Computed values

[r2SCAN+rVV10] RbN3 (001) (I4/mcm) covered by InAs (100) (F-43m): W_sep = 0.91 J m-2, shortest film–substrate distance = 2.33 angstrom, potential step due to the interface dipole = 0.47 eV
[r2SCAN+rVV10] F-43m BeS(110) on Pn-3m Cu2O(110): W_sep = 0.90 J m-2, shortest film–substrate distance = 1.58 angstrom, potential step due to the interface dipole = 0.13 eV
[r2SCAN+rVV10] AlF3 (01−12)–Fe (110) interface (remark: this method failed a lab check: a work of adhesion's change between two substrates): W_sep = 0.64 J m-2, adhesion work (no more than twice the surface energy of the metal) = 0.64 J m-2, equilibrium contact angle = 141 °
[r2SCAN+rVV10] GaAs (110) (F-43m) covered by WB (001) (I41/amd) (remark: this method failed a lab check: work of separation): W_sep = 1.66 J m-2